Q: What does r²SCAN give for Hf₄ZrN₄ (I4/m, #87)?
A: The density of states within about 0.4 eV of the Fermi level is 0.367 states/eV per atom.

Task: estimate the r²SCAN+rVV10, corrected for spin-orbit coupling result for Nb3Ir (Pm-3n).
Answer: formation energy -0.49 eV/atom

Task: estimate the r²SCAN+U result for Gd₅V₂O₁₂ (C2, #5).
Answer: rms displacement along one axis at 0 K (Gd) 0.030 Å, rms displacement along one axis at 0 K (V) 0.038 Å and rms displacement along one axis at 0 K (O) 0.055 Å

Q: What does r²SCAN give for a (010) slab of columbite TiO₂ (top layer 2 O, then Ti, from the bulk band edges)?
A: The surface electron affinity is 4.40 eV.
Experiment gives TiO2 (phase not stated) a surface electron affinity of 3.9 eV.

Q: What does r²SCAN give for Fe₃Ni₁₂Cu (P4/mmm, #123)?
A: The nearest neighbours (Fe–Ni) is 2.45 Å, the nearest neighbours (Ni–Cu) is 2.48 Å and the nearest neighbours (Ni–Ni) is 2.48 Å.

Q: What does r²SCAN+rVV10 give for CsBiMnSe₃ (Cmcm, #63)?
A: The largest spin moment within a sphere is 4.22 μB.

Task: estimate the r²SCAN shifted to the HSE06 gap result for SrGa₃Al₉O₁₉ (P6₃/mmc, #194).
Answer: refractive index at long wavelengths 1.75, electronic permittivity 3.08, refractive index at 589 nm 1.77, birefringence at long wavelengths 0.012, birefringence at 589 nm 0.012 and Abbe number 68

Task: estimate the r²SCAN+U result for CaCo₂F₆ (P3̄1m, #162).
Answer: magnetic moment 0.67 μB/atom